DFT results

Fe2CoGe (space group Cmcm)
functional: r2SCAN
mean surface energy of the equilibrium shape: 1.46 J/m²
flatness of the equilibrium shape: 1.04
elongation of the equilibrium shape: 1.18
sphericity of the equilibrium shape: 0.90
formation energy of a 5 nm particle: 0.103 eV per atom

MoB6O12 (space group R-3)
functional: r2SCAN
mean surface energy of the equilibrium shape: 0.55 J/m²
share of the equilibrium shape on its main form of face: 56 %
flatness of the equilibrium shape: 1
elongation of the equilibrium shape: 1.01
sphericity of the equilibrium shape: 0.90
formation energy of a 5 nm particle: -2.324 eV per atom

Cs2TlBiSe3 (space group P2_13)
functional: r2SCAN+rVV10
mean surface energy of the equilibrium shape: 0.28 J/m²
share of the equilibrium shape on its main form of face: 49 %
flatness of the equilibrium shape: 1
elongation of the equilibrium shape: 1
sphericity of the equilibrium shape: 0.94
formation energy of a 5 nm particle: -0.831 eV per atom

UReB4 (space group Cmmm)
functional: r2SCAN
mean surface energy of the equilibrium shape: 2.60 J/m²
share of the equilibrium shape on its main form of face: 45 %
flatness of the equilibrium shape: 1.06
elongation of the equilibrium shape: 1.03
sphericity of the equilibrium shape: 0.94
formation energy of a 5 nm particle: -0.364 eV per atom

ordered Mg0.25Zn0.75Se (space group Pmn2_1)
functional: r2SCAN+rVV10
mean surface energy of the equilibrium shape: 0.58 J/m²
share of the equilibrium shape on its main form of face: 27 %
flatness of the equilibrium shape: 1.04
formation energy of a 5 nm particle: -0.859 eV per atom

ScTiN2 (space group R-3m)
functional: PBEsol
mean surface energy of the equilibrium shape: 1.411 J/m²
share of the equilibrium shape on its main form of face: 100 %
flatness of the equilibrium shape: 1
elongation of the equilibrium shape: 1.01
sphericity of the equilibrium shape: 0.81
formation energy of a 5 nm particle: -1.879 eV per atom